With GGA-PBEsol, we obtain for K2ThSnSe3S (space group Pm) a cell volume of 236.5 Å³ and a number of formula units Z of 1.
With r2SCAN meta-GGA, we obtain for IrSn₃ (space group Cmce) a unit cell volume of 701.4 Å³, a number of atoms in the cell of 32 and a volume per atom of 21.92 Å³.
Calculations on Cd2Zn2Te3S (space group Cm) with Stillinger-Weber (force field) yield a unit cell volume of 914.5 Å³, a number of formula units Z of 4 and a volume per atom of 28.58 Å³.
Calculations on Ta2NiS5 (space group Cmcm) with HSE06 hybrid DFT yield a unit cell volume (32 atoms) of 711.7 Å³.
With r2SCAN meta-GGA, we obtain for YPd (space group Cmcm) a volume of the conventional unit cell of 178.3 Å³ and a number of formula units Z of 4.
With GGA-PBE, we obtain for Pt2Bi (space group P4/nmm) a volume of the unit cell of 120.3 Å³ and a number of atoms in the cell of 6.
Calculations on HfSeHBr (space group R3m) with DFT-LDA yield a conventional cell volume (hexagonal axes) of 211.1 Å³ and a number of atoms in the cell of 12.
With r2SCAN meta-GGA, we obtain for EuHf₆WO₁₆ (space group P1) a unit cell volume (24 atoms) of 289.9 Å³.
With r2SCAN meta-GGA, we obtain for Li₄ZnTeO₆ (space group C2) a unit cell volume (24 atoms) of 223.0 Å³.
With PET-OMAD-S (machine-learned potential), we obtain for Zr2TaRh (space group P4/mmm) a unit cell volume (4 atoms) of 73.45 Å³.
Calculations on Sr2TeBrCl (space group P3m1) with optB88-vdW yield a unit-cell volume of 169.5 Å³, a number of formula units Z of 1 and a volume per atom of 33.89 Å³.
Calculations on Ni with WC yield a unit cell volume of 41.88 Å³ and a number of atoms in the cell of 4.
With GGA-PBEsol, we obtain for PbCdSn₂Se₄ (space group Fmmm) a conventional cell volume of 827.7 Å³ and a number of atoms in the cell of 32.
With GGA-PBEsol, we obtain for Rb₂RuI₆ (space group Fm3̄m) a unit cell volume (36 atoms) of 1343 Å³ and a volume per atom of 37.32 Å³.
With PET-OMat-S (machine-learned potential), we obtain for Sr₂Cd₃ZnGa₄ (space group P4̄m2) a volume of the unit cell of 240.0 Å³ and a number of formula units Z of 1.
With HSE06 hybrid DFT, we obtain for Li₄HF₃ (space group Pm3̄m) a unit-cell volume of 64.59 Å³ and a number of formula units Z of 1.